DFT results

Y2MgMnO6 [P2_1/c]
functional: r2SCAN+U
elastic stiffness constant C46: 0.0 GPa

Tl3Sr2PaS6 [C2/m]
functional: r2SCAN+rVV10
elastic stiffness constant C46: 9.5 GPa

SrSc2(SeO3)4 [P-1]
functional: r2SCAN
elastic stiffness constant C45: 4.0 GPa
elastic stiffness constant C46: -4.9 GPa
elastic stiffness constant C56: 10.4 GPa

BaGa3Ge [I4mm]
functional: r2SCAN
elastic stiffness constant C11: 81.3 GPa
elastic stiffness constant C12: 52.8 GPa
elastic stiffness constant C13: 30.4 GPa
elastic stiffness constant C33: 97.5 GPa
elastic stiffness constant C44: 45.8 GPa
elastic stiffness constant C66: 37.5 GPa

Pa2TeO8 [C2/m]
functional: r2SCAN
elastic stiffness constant C46: 27.5 GPa

TaRu2P [Pnma]
functional: r2SCAN
elastic stiffness constant C11: 491 GPa
elastic stiffness constant C12: 193 GPa
elastic stiffness constant C13: 169 GPa
elastic stiffness constant C22: 390 GPa
elastic stiffness constant C23: 207 GPa
elastic stiffness constant C33: 482 GPa

LaRu2B2 [Fddd]
functional: r2SCAN
elastic stiffness constant C11: 234 GPa
elastic stiffness constant C12: 144 GPa
elastic stiffness constant C13: 157 GPa
elastic stiffness constant C22: 303 GPa
elastic stiffness constant C23: 101 GPa
elastic stiffness constant C33: 255 GPa

kesterite-type Ag2ZnGeSe4
functional: r2SCAN
elastic stiffness constant C11: 73.5 GPa
elastic stiffness constant C12: 49.5 GPa
elastic stiffness constant C13: 48.2 GPa
elastic stiffness constant C33: 63.0 GPa
elastic stiffness constant C44: 18.4 GPa
elastic stiffness constant C66: 25.3 GPa